the Ni-Au compound NiAu [P4/nmm, No. 129] was studied in OFR2 (remark: doubtful: it includes the strain energy of another functional's geometry), where its enthalpy of formation equals 0.08 eV atom⁻¹.
Mg6PbO8 (magnesium lead oxide) [Fm-3m, No. 225] was studied in PBEsol, where its enthalpy of formation equals -2.34 eV atom⁻¹.
the Nd-Mg-Cu compound NdMgCu4 [F-43m, No. 216] was studied in r2SCAN, where its enthalpy of formation equals -0.18 eV atom⁻¹.
CsSnH (cesium tin hydride) [P2_1/m, No. 11] was studied in r2SCAN+rVV10, where its enthalpy of formation equals -0.31 eV atom⁻¹.